Calculated properties

r²SCAN+rVV10 predicts that cubic Tl2TcBr6 in Fm-3m, #225 has a separation of the two highest valence bands in the VBM spin channel of 0.00 eV.

r²SCAN+U predicts that trigonal CsNpBr6 in P-31c, #163 has a maximum integrated spin magnetization within an atomic sphere of 2.50 Bohr magnetons and a ΔE (lowest non-altermagnetic order minus lowest altermagnetic order) of -3.9 meV per magnetic atom.

r2SCAN gives rhombohedral Sc2HfZr in R3m, #160 an average Bader volume per Sc atom of 15.2 Å³, an average Bader volume per Hf atom of 32.3 Å³ and an average Bader volume per Zr atom of 31.2 Å³.

r2SCAN predicts that Sc5RhCu4 in P4/mmm has a ρ × λ (worst axis) of 14.4 ×10⁻¹⁶ Ω m².

r²SCAN+rVV10 gives monoclinic C5H12ClN3O2 in P21, #4 an electric field gradient (EFG) Vzz at chlorine nuclei of -3.07 ×10²¹ V/m², an EFG asymmetry parameter η at the Cl site of 0.46, a magnitude of the Cl quadrupole coupling constant of 6.07 MHz and a highest Cl NQR frequency of 3.14 MHz.

r2SCAN predicts that tetragonal Sr2CaPd4Sb3 in P-4m2, #115 has a ħω_p (intraband, unscreened) of 3.33 eV, a smallest principal value of unscreened ħω_p of 2.92 eV, a lowest volume plasmon energy Ep of 12.50 eV, a percentage of solar radiation absorbed by an opaque slab of 52 %, a luminous transmittance T_lum for a 10 nm thin film of 47 % and a width of the energy range where the principal components of Re ε differ in sign of 0.00 eV.

PET-OMAD-S (machine-learned potential) predicts that tetragonal Ag2CuSiTe4 in I-42m, #121 (uniaxial [001] strain of +3%, laterally clamped) has a lowest Γ-point phonon frequency excluding acoustic modes (imaginary reported as negative) of 45.46 cm^-1.

r²SCAN, against HSE06's band edges predicts that substitutional indium on the tantalum site (In_Ta) in rhombohedral Li8TaNb7O24 in R3, #146 has a peak emission energy Eem of the defect of 2.35 eV and a classical carrier capture barrier ΔEb of 1.00 eV.

r2SCAN gives orthorhombic BaAuSn in Imm2, #44 (remark: metallic, and in good metals electrons carry most of the heat) a Wiedemann–Franz estimate of κe at T = 300 K of 13 W/(m K), a K/μ of 1.82, a speed of sound (longitudinal) of 3.09 km/s, a shear sound velocity of 1.74 km/s, an average elastic wave velocity vm of 1.94 km/s, a θD of 187 K and a minimum phonon thermal conductivity of 0.38 W/(m K).

r²SCAN+rVV10 gives AsO2 in P21/m an E above hull of 33 meV/atom, a crystal binding energy relative to isolated atoms of 4.17 eV atom⁻¹ and a mass density of 4.29 g/cm3.

r2SCAN gives monoclinic In2GaF6 in C2/m, #12 an electric field gradient (EFG) Vzz at indium nuclei of -14.0 ×10²¹ V/m², an EFG asymmetry parameter η at the In site of 0.62, a magnitude of the In quadrupole coupling constant of 261 MHz, a highest In NQR frequency of 42.1 MHz, an electric field gradient (EFG) Vzz at gallium nuclei of -1.44 ×10²¹ V/m² and an EFG asymmetry parameter η at the Ga site of 0.86.

HSE06 predicts that the (11-20) surface of Sr2BiIrO6 in R-3 (ending in O over O and O, from the bulk band edges) has a surface ionization potential of 5.29 eV.

rigid-ion Morse (force field) predicts that monoclinic Sr2TiZrO6 in C2/m, #12 (remark: without LO-TO splitting) has a highest-frequency Γ mode without LO–TO splitting of 914 cm^-1.

HSE06 gives rhombohedral TaNb2Mo4 in R3m, #160 a N(E) within ~0.2 eV of EF of 0.828 states/eV per atom.

r²SCAN+U and HSE06 predicts that cubic Y3Fe2Ga3O12 in Ia-3d, #230 has a static dielectric constant ε0 of 14.1.

dielectric-dependent PBE0 predicts that amorphous Hf2La2O7 on GaAs (remark: a learned potential made the glass; this method failed its lab check) has a theoretical Eg,ins of 5.764 eV.

r2SCAN gives rhombohedral Ag6MgF12 in R-3, #148 a silver site moment of 0.42 Bohr magnetons.

an optimally tuned hybrid with spin-orbit coupling gives vacancy-ordered double perovskite Cs2SnBr6 in Fm-3m, #225 (lattice parameters and atomic positions from r2SCAN+rVV10) a theoretical minimum direct band gap of 3.62 eV.

PBEsol predicts that tetragonal PtRhIn2 in P4/mmm, #123 has an elastic stiffness c33 of 215.1 GPa, an elastic stiffness c44 of 66.36 GPa, a free-carrier plasma energy averaged over all directions of 6.245 eV, a ħω_p,ab of 5.112 eV, a ħω_p,c of 8.046 eV and a ρ × λ (directional average) of 11.91 10⁻¹⁶ Ω m².

r2SCAN gives tetragonal Pd2AuO4 in I41/a, #88 a bare plasma frequency ωpl of 2.87 eV, a √⟨v_F²⟩ of 5.02 ×10⁵ m/s, a ρ0 × λ of 30.9 ×10⁻¹⁶ Ω m², a lowest plasma frequency ωp of 0.46 eV, a Drude plasma energy (maximum over directions) of 3.50 eV and a product of bulk resistivity and mean free path (ρ0λ) along the optimal axis of 20.9 ×10⁻¹⁶ Ω m².

r2SCAN predicts that trigonal La3Ag2Al in P-3m1, #164 has a Js of 0.020 T and a spin polarisation at the Fermi level of 11 %.

r2SCAN predicts that Nb2Ge in Pnma has an ε2 at 3 eV excluding the intraband (Drude) term of 17 and an ε2 at 5 eV excluding the intraband (Drude) term of 10.

PBEsol predicts that HfSnO4 in P-421m (2 + 2 superlattice) has an average volume per atom of 12.3 Å³/atom.

HSE06 gives substitutional boron on the carbon site next to substitutional magnesium on the silicon site (B_C–Mg_Si) in 4H-SiC (remark: B_C–Mg_Si can rearrange into a lower defect; shallow levels aren't counted) a minimum stable defect charge q of -3 e.

LDA gives SrBaCu2As2 in P-3m1 an average volume per atom of 22.1 Å³/atom.

r²SCAN+rVV10 with HSE06 band edges gives the TiGe2(001)/Bi2Se3(0001) contact (remark: this method failed a lab check: a barrier's change between two metals on one substrate) a p-SBH of 1.24 eV.

r2SCAN predicts that a (001)-oriented tetragonal CmSi2 surface in I41/amd, #141 (terminated by Si over Cm) has a Si surface-atom displacement along the outward normal, referenced to the slab center of -0.12 angstrom.

HSE06 predicts that tetragonal MgNiO2 in P4/m, #83 has a formation energy from the elements of -2.15 eV atom⁻¹.

r2SCAN predicts that Ca3Zn4Ga4 in Immm has a density of electronic states at εF of 0.40 per eV per atom.

r2SCAN predicts that Lu3Ga5O12 in Ia-3d has an average volume per atom of 11.3 Å³/atom.

DD-RSH-CAM gives substitutional lithium on the magnesium site (Li_Mg) in ilmenite-type MgTiO3 an E(0/1+) - E_VBM of 1.63 eV, an E_CBM - E(0/1+) of 5.15 eV, an E(1-/0) - E_VBM of 1.95 eV and an E_CBM - E(1-/0) of 4.82 eV.

r²SCAN+rVV10 gives La2AsN in P2/c an average La Bader charge of 1.71 e, an average As Bader charge of -1.68 e and an average N Bader charge of -1.74 e.